Simulation summary

Q: What does r2SCAN give for RaTiF<sub>6</sub> (R-3m)?
A: The 3d-projected electron count per Ti site in the occupied bands is 1.7, the Ti 3d-band center vs. VBM (occupied states) is -2.71 eV, the 2p-projected electron count per F site in the occupied bands is 5.6 and the F 2p-band center vs. VBM (occupied states) is -1.54 eV.

Task: estimate the r2SCAN result for BaZr<sub>2</sub>N<sub>3</sub> (Immm).
Answer: 5p-projected electron count per Ba site in the occupied bands 5.9, Ba 5p-band center vs. E<sub>F</sub> (occupied states) -13.73 eV, 4d-projected electron count per Zr site in the occupied bands 2.3, Zr 4d-band center vs. E<sub>F</sub> (occupied states) -4.12 eV, 2p-projected electron count per N site in the occupied bands 4.2 and N 2p-band center vs. E<sub>F</sub> (occupied states) -4.10 eV

Task: estimate the r2SCAN+rVV10 result for RbLi2AsI6 (R-3).
Answer: 4p-projected electron count per Rb site in the occupied bands 6.0, Rb 4p-band center vs. VBM (occupied states) -10.13 eV, 4s-projected electron count per As site in the occupied bands 2.0, As 4s-band center vs. VBM (occupied states) -9.75 eV, 4p-projected electron count per As site in the occupied bands 2.7 and 5p-projected electron count per I site in the occupied bands 5.4

Q: What does r2SCAN+U give for α-CrPO<sub>4</sub>?
A: The 3d-projected electron count per Cr site in the occupied bands is 4.0, the Cr 3d-band center vs. VBM (occupied states) is -2.50 eV, the 3p-projected electron count per P site in the occupied bands is 1.0, the P 3p-band center vs. VBM (occupied states) is -5.97 eV, the 2p-projected electron count per O site in the occupied bands is 5.0 and the O 2p-band center vs. VBM (occupied states) is -3.86 eV.

Task: estimate the r2SCAN result for MgTaF6 (P-1).
Answer: 5d-projected electron count per Ta site in the occupied bands 2.4, Ta 5d-band center vs. VBM (occupied states) -6.14 eV, 2p-projected electron count per F site in the occupied bands 5.6 and F 2p-band center vs. VBM (occupied states) -7.51 eV

Q: What does r2SCAN give for PtAs<sub>2</sub> (Pnnm)?
A: The 5d-projected electron count per Pt site in the occupied bands is 8.7, the Pt 5d-band center vs. E<sub>F</sub> (occupied states) is -4.51 eV, the 4s-projected electron count per As site in the occupied bands is 1.7, the As 4s-band center vs. E<sub>F</sub> (occupied states) is -11.53 eV, the 4p-projected electron count per As site in the occupied bands is 3.4 and the As 4p-band center vs. E<sub>F</sub> (occupied states) is -4.04 eV.

Q: What does r2SCAN give for ZrTaRu<sub>2</sub>Si<sub>2</sub> (Pm)?
A: The 4d-projected electron count per Zr site in the occupied bands is 3.1, the Zr 4d-band center vs. E<sub>F</sub> (occupied states) is -2.86 eV, the 5d-projected electron count per Ta site in the occupied bands is 3.9, the Ta 5d-band center vs. E<sub>F</sub> (occupied states) is -3.01 eV, the 4d-projected electron count per Ru site in the occupied bands is 7.4 and the Ru 4d-band center vs. E<sub>F</sub> (occupied states) is -2.91 eV.

Q: What does r2SCAN give for scheelite-type RbIO<sub>4</sub>?
A: The 4p-projected electron count per Rb site in the occupied bands is 6.0, the Rb 4p-band center vs. VBM (occupied states) is -7.17 eV, the 5p-projected electron count per I site in the occupied bands is 1.6, the I 5p-band center vs. VBM (occupied states) is -4.36 eV, the 2p-projected electron count per O site in the occupied bands is 4.9 and the O 2p-band center vs. VBM (occupied states) is -1.33 eV.

Q: What does r2SCAN give for PdInTe (F-43m)?
A: The 4d-projected electron count per Pd site in the occupied bands is 9.3, the Pd 4d-band center vs. E<sub>F</sub> (occupied states) is -3.20 eV, the 5s-projected electron count per In site in the occupied bands is 1.4, the In 5s-band center vs. E<sub>F</sub> (occupied states) is -5.17 eV, the 5p-projected electron count per In site in the occupied bands is 1.6 and the 5s-projected electron count per Te site in the occupied bands is 1.7.

Q: What does r2SCAN give for Ba<sub>2</sub>Ag<sub>8</sub>Se<sub>7</sub> (Pmn2<sub>1</sub>)?
A: The 4d-projected electron count per Ag site in the occupied bands is 9.8, the Ag 4d-band center vs. VBM (occupied states) is -3.87 eV, the 5p-projected electron count per Ba site in the occupied bands is 6.0, the Ba 5p-band center vs. VBM (occupied states) is -13.07 eV, the 4p-projected electron count per Se site in the occupied bands is 4.9 and the Se 4p-band center vs. VBM (occupied states) is -2.73 eV.

Q: What does r2SCAN give for RbThReN<sub>4</sub> (P2<sub>1</sub>/m)?
A: The 5d-projected electron count per Re site in the occupied bands is 4.2, the Re 5d-band center vs. VBM (occupied states) is -3.84 eV, the 2p-projected electron count per N site in the occupied bands is 4.0 and the N 2p-band center vs. VBM (occupied states) is -1.94 eV.

Task: estimate the r2SCAN result for Li<sub>3</sub>SbS<sub>4</sub> (I-42m).
Answer: 5s-projected electron count per Sb site in the occupied bands 1.3, Sb 5s-band center vs. VBM (occupied states) -9.99 eV, 5p-projected electron count per Sb site in the occupied bands 2.4, 3p-projected electron count per S site in the occupied bands 4.9 and S 3p-band center vs. VBM (occupied states) -1.31 eV

Task: estimate the r2SCAN result for Y<sub>4</sub>Fe<sub>4</sub>Co<sub>12</sub>B<sub>3</sub>C (P-6m2).
Answer: 4d-projected electron count per Y site in the occupied bands 2.3, Y 4d-band center vs. E<sub>F</sub> (occupied states) -2.79 eV, 3d-projected electron count per Fe site in the occupied bands 6.6, Fe 3d-band center vs. E<sub>F</sub> (occupied states) -3.20 eV, 3d-projected electron count per Co site in the occupied bands 7.8 and Co 3d-band center vs. E<sub>F</sub> (occupied states) -2.42 eV

Task: estimate the r2SCAN result for Rh<sub>2</sub>IrIn<sub>4</sub> (R-3m).
Answer: 4d-projected electron count per Rh site in the occupied bands 8.5, Rh 4d-band center vs. E<sub>F</sub> (occupied states) -2.16 eV, 5d-projected electron count per Ir site in the occupied bands 8.2, Ir 5d-band center vs. E<sub>F</sub> (occupied states) -2.40 eV, 5s-projected electron count per In site in the occupied bands 1.0 and In 5s-band center vs. E<sub>F</sub> (occupied states) -6.36 eV

Q: What does r2SCAN+U+rVV10 give for K2CoCl4 (P21/c)?
A: The 3p-projected electron count per K site in the occupied bands is 6.0, the K 3p-band center vs. VBM (occupied states) is -11.63 eV, the 3d-projected electron count per Co site in the occupied bands is 7.2, the Co 3d-band center vs. VBM (occupied states) is -2.70 eV, the 3p-projected electron count per Cl site in the occupied bands is 5.7 and the Cl 3p-band center vs. VBM (occupied states) is -1.60 eV.

Task: estimate the r2SCAN result for RbAgHfF<sub>6</sub> (P-31c).
Answer: 4p-projected electron count per Rb site in the occupied bands 6.0, Rb 4p-band center vs. VBM (occupied states) -8.52 eV, 4d-projected electron count per Ag site in the occupied bands 10, Ag 4d-band center vs. VBM (occupied states) -0.46 eV, 5d-projected electron count per Hf site in the occupied bands 1.4 and Hf 5d-band center vs. VBM (occupied states) -4.61 eV

Task: estimate the r2SCAN+rVV10 result for C<sub>16</sub>H<sub>10</sub>N<sub>2</sub>O<sub>3</sub> (P-1).
Answer: 2p-projected electron count per N site in the occupied bands 3.2 and N 2p-band center vs. VBM (occupied states) -4.85 eV

Q: What does r2SCAN+rVV10 give for Y8GaP3Te4 (R-3m)?
A: The 4d-projected electron count per Y site in the occupied bands is 2.0, the 4s-projected electron count per Ga site in the occupied bands is 1.2, the Ga 4s-band center vs. E<sub>F</sub> (occupied states) is -6.08 eV, the 4p-projected electron count per Ga site in the occupied bands is 2.6, the Ga 4p-band center vs. E<sub>F</sub> (occupied states) is -1.13 eV and the 3p-projected electron count per P site in the occupied bands is 4.0.

Q: What does r2SCAN give for FeCoGa<sub>2</sub> (P4/mmm)?
A: The 3d-projected electron count per Fe site in the occupied bands is 6.9, the Fe 3d-band center vs. E<sub>F</sub> (occupied states) is -2.51 eV, the 3d-projected electron count per Co site in the occupied bands is 8.0, the Co 3d-band center vs. E<sub>F</sub> (occupied states) is -1.62 eV, the 4s-projected electron count per Ga site in the occupied bands is 1.1 and the Ga 4s-band center vs. E<sub>F</sub> (occupied states) is -7.77 eV.

Q: What does r2SCAN give for LiZr<sub>2</sub>N<sub>3</sub> (Immm)?
A: The 4d-projected electron count per Zr site in the occupied bands is 2.1, the Zr 4d-band center vs. VBM (occupied states) is -3.12 eV, the 2p-projected electron count per N site in the occupied bands is 4.2 and the N 2p-band center vs. VBM (occupied states) is -2.46 eV.

Q: What does r2SCAN+rVV10 give for C<sub>6</sub>H<sub>14</sub>CuO<sub>8</sub> (P2<sub>1</sub>/c)?
A: The 2p-projected electron count per O site in the occupied bands is 4.7 and the O 2p-band center vs. VBM (occupied states) is -4.44 eV.

Q: What does r2SCAN+rVV10 give for C<sub>30</sub>H<sub>30</sub>CoF<sub>6</sub>N<sub>6</sub>O<sub>2</sub> (P-1)?
A: The 2p-projected electron count per N site in the occupied bands is 3.2, the N 2p-band center vs. VBM (occupied states) is -5.30 eV, the 1s-projected electron count per H site in the occupied bands is 0.6, the H 1s-band center vs. VBM (occupied states) is -6.77 eV, the 3d-projected electron count per Co site in the occupied bands is 7.2 and the Co 3d-band center vs. VBM (occupied states) is -1.82 eV.

Task: estimate the r2SCAN+rVV10 result for Rb<sub>2</sub>Hg<sub>2</sub>CdSe<sub>4</sub> (C2/m).
Answer: 4p-projected electron count per Se site in the occupied bands 5.1 and Se 4p-band center vs. VBM (occupied states) -1.90 eV

Task: estimate the r2SCAN result for Ti3Nb2Ga (P-3m1).
Answer: 4p-projected electron count per Ga site in the occupied bands 2.6 and Ga 4p-band center vs. E<sub>F</sub> (occupied states) -2.39 eV

Q: What does r2SCAN+U give for KBe<sub>2</sub>CrF<sub>8</sub> (R-3)?
A: The 3p-projected electron count per K site in the occupied bands is 6.0, the K 3p-band center vs. VBM (occupied states) is -10.12 eV, the 3d-projected electron count per Cr site in the occupied bands is 3.8, the Cr 3d-band center vs. VBM (occupied states) is -1.93 eV, the 2p-projected electron count per F site in the occupied bands is 5.6 and the F 2p-band center vs. VBM (occupied states) is -3.23 eV.

Task: estimate the r2SCAN result for Th (Fm-3m).
Answer: 6d-projected electron count per Th site in the occupied bands 2.8, Th 6d-band center vs. E<sub>F</sub> (occupied states) -1.50 eV, 5f-projected electron count per Th site in the occupied bands 0.5 and Th 5f-band center vs. E<sub>F</sub> (occupied states) -0.79 eV

Task: estimate the r2SCAN+rVV10 result for C<sub>21</sub>H<sub>14</sub>N<sub>2</sub>O<sub>2</sub> (P-1).
Answer: 2p-projected electron count per N site in the occupied bands 2.7 and N 2p-band center vs. VBM (occupied states) -5.89 eV

Q: What does r2SCAN+rVV10 give for La<sub>6</sub>Au<sub>2</sub>NS (P2<sub>1</sub>/c)?
A: The 5d-projected electron count per La site in the occupied bands is 2.0, the La 5d-band center vs. E<sub>F</sub> (occupied states) is -1.84 eV, the 4f-projected electron count per La site in the occupied bands is 0.1, the La 4f-band center vs. E<sub>F</sub> (occupied states) is -2.19 eV, the 5d-projected electron count per Au site in the occupied bands is 9.5 and the Au 5d-band center vs. E<sub>F</sub> (occupied states) is -4.92 eV.

Task: estimate the r2SCAN+rVV10 result for MnPt<sub>2</sub>Te<sub>6</sub> (C2/m).
Answer: 3d-projected electron count per Mn site in the occupied bands 5.5, Mn 3d-band center vs. E<sub>F</sub> (occupied states) -3.53 eV, 5d-projected electron count per Pt site in the occupied bands 8.8, Pt 5d-band center vs. E<sub>F</sub> (occupied states) -4.24 eV, 5s-projected electron count per Te site in the occupied bands 1.9 and Te 5s-band center vs. E<sub>F</sub> (occupied states) -11.62 eV

Q: What does r2SCAN give for Pd<sub>15</sub>AlSn<sub>4</sub> (P4/mmm)?
A: The 4d-projected electron count per Pd site in the occupied bands is 9.3, the Pd 4d-band center vs. E<sub>F</sub> (occupied states) is -2.69 eV, the 3p-projected electron count per Al site in the occupied bands is 1.9, the Al 3p-band center vs. E<sub>F</sub> (occupied states) is -3.81 eV, the 5s-projected electron count per Sn site in the occupied bands is 1.4 and the Sn 5s-band center vs. E<sub>F</sub> (occupied states) is -7.45 eV.

Task: estimate the r2SCAN result for Mg2InSn2 (P4/mbm).
Answer: 5p-projected electron count per Sn site in the occupied bands 3.3 and Sn 5p-band center vs. E<sub>F</sub> (occupied states) -2.77 eV

Q: What does r2SCAN give for Ba(N<sub>3</sub>)Cl (P2<sub>1</sub>/m)?
A: The 5p-projected electron count per Ba site in the occupied bands is 6.0, the Ba 5p-band center vs. VBM (occupied states) is -10.95 eV, the 2p-projected electron count per N site in the occupied bands is 3.3, the N 2p-band center vs. VBM (occupied states) is -3.94 eV, the 3p-projected electron count per Cl site in the occupied bands is 5.8 and the Cl 3p-band center vs. VBM (occupied states) is -1.56 eV.